[PET-OMAD-S (machine-learned potential)] AuInSn2 [R3m] (remark: doubtful: it relaxed to a cell whose proportions differ from the given one's by over 8%): cell volume (hexagonal axes) = 306.0 Å³, number of atoms in the cell = 12
[HSE06] Hf3Ta2O11 [P2_1/c]: cell volume = 751.4 Å³, number of formula units Z = 4, volume per atom = 11.74 Å³
[PBE] CuGaTe2 [R-3m]: cell volume (hexagonal axes, 12 atoms) = 276.2 Å³
[HSE06] Cd2Zn2SeTe3 [Pmm2]: cell volume = 243.5 Å³, number of formula units Z = 1
[r2SCAN] Mg3Rh3In [R-3m]: cell volume (hexagonal axes, Z = 3) = 359.9 Å³
[r2SCAN] Pd6HfGe4 [P-6m2]: cell volume = 174.7 Å³, number of formula units Z = 1, volume per atom = 15.89 Å³
[LDA] MgLaCu2P2 [P-3m1]: cell volume (6 atoms) = 99.57 Å³
[PET-MAD-S 1.6+D3(BJ) (machine-learned potential)] Al3PSb2 [I-4m2]: cell volume = 310.2 Å³, number of atoms in the cell = 12, volume per atom = 25.85 Å³
[r2SCAN-L] LaRh2Pd4 [I4/mmm]: cell volume = 243.6 Å³, number of atoms in the cell = 14
[HSE06+D3] MnF3 [C2/c]: cell volume (16 atoms) = 200.8 Å³, volume per atom = 12.55 Å³
[r2SCAN] hexagonal YAlO3 [P6_3/mmc]: cell volume (Z = 2) = 117.5 Å³, volume per atom = 11.75 Å³
[r2SCAN] Ti2CrPt [Fm-3m]: cell volume (16 atoms) = 231.6 Å³
[SevenNet-0 (machine-learned potential)] In [Cmcm] (remark: doubtful: it relaxed to a cell whose proportions differ from the given one's by over 8%): cell volume (4 atoms) = 110.6 Å³, volume per atom = 27.66 Å³
[HSE06] Sr3Be3SbAs2H3 [R3]: cell volume (hexagonal axes) = 618.4 Å³, number of atoms in the cell = 36
[r2SCAN] La3Rh2 [R-3]: cell volume (hexagonal axes) = 1194 Å³, number of formula units Z = 9
[optB86b-vdW] geikielite (MgTiO3): cell volume (hexagonal axes) = 309.6 Å³, number of formula units Z = 6